Calculations on Ba3Al2MoO9 (P-3m1) (at 6 GPa) with DFT-r2SCAN yield a lowest optical phonon frequency at Γ (imaginary shown as negative) of 120.1 1/cm. With DFT-r2SCAN, we obtain for NaBC (P63/mmc) (-3% biaxial strain in the (0001) plane) a lowest optical phonon frequency at Γ (imaginary shown as negative) of 164.4 1/cm. Calculations on D022 TaNi3 (I4/mmm, tetragonal) (+2.4% biaxial strain parallel to (100), zero out-of-plane strain) with DFT-PBEsol yield a lowest optical phonon frequency at Γ (imaginary shown as negative) of 149.2 1/cm. With DFT-r2SCAN, we obtain for Mg2Be3S2Se3 (R3m, rhombohedral) a lowest optical phonon frequency at Γ (imaginary shown as negative) of 47.50 1/cm, an average high-frequency dielectric constant of 4.811, an isotropically averaged refractive index n(λ → ∞) of 2.193 and a birefringence Δn (ne − no) of -0.018. With PET-MAD-S 1.6 (machine-learned potential), we obtain for Cs2TiBr5I (I4mm, tetragonal) a lowest optical phonon frequency at Γ (imaginary shown as negative) of 25.72 1/cm. Calculations on Nb4CuIn (I422, tetragonal) with DFT-r2SCAN yield a lowest optical phonon frequency at Γ (imaginary shown as negative) of 67.33 1/cm. Calculations on SrCuBiTe3 (P2_1/m, monoclinic) with PET-OMat-S (machine-learned potential) yield a lowest optical phonon frequency at Γ (imaginary shown as negative) of 29.28 1/cm. Calculations on YPdGa2Al4 (P4/mmm, tetragonal) with MACE-MPA-0 (machine-learned potential) yield a lowest optical phonon frequency at Γ (imaginary shown as negative) of 35.33 1/cm. Calculations on Au2InAlS2Se2 (C2) with PET-OMat-S (machine-learned potential) yield a lowest optical phonon frequency at Γ (imaginary shown as negative) of 31.40 1/cm. Calculations on WPd2 (Immm, orthorhombic) with DFT-HSE06 yield a lowest optical phonon frequency at Γ (imaginary shown as negative) of 119.3 1/cm. With MACE-MPA-0 (machine-learned potential), we obtain for ZrPdAuZn (F-43m, cubic) a lowest optical phonon frequency at Γ (imaginary shown as negative) of 83.62 1/cm. Calculations on RbAgCaH4 (I4mm, tetragonal) (keeping the RbKCaH4 lattice) with DFT-r2SCAN yield a lowest optical phonon frequency at Γ (imaginary shown as negative) of -419.6 1/cm, an average high-frequency dielectric constant of 3.664, an isotropically averaged refractive index n(λ → ∞) of 1.914 and a birefringence Δn (ne − no) of -0.060. Calculations on Cs2HgPbS4 (C2, monoclinic) with DFT-PBEsol yield a lowest optical phonon frequency at Γ (imaginary shown as negative) of 32.30 1/cm. With SevenNet-l3i5 (machine-learned potential), we obtain for CoBiS (Pmn2_1, orthorhombic) ((010) in-plane biaxial strain of +0.75%) a lowest optical phonon frequency at Γ (imaginary shown as negative) of 60.13 1/cm. Calculations on Cd4Se3Te (Cm, monoclinic) with MACE-MPA-0 (machine-learned potential) yield a lowest optical phonon frequency at Γ (imaginary shown as negative) of 33.17 1/cm. With DFT-PBEsol, we obtain for NiSnO3 (R3c, rhombohedral) (remark: not the ground state) a lowest optical phonon frequency at Γ (imaginary shown as negative) of 152.6 1/cm.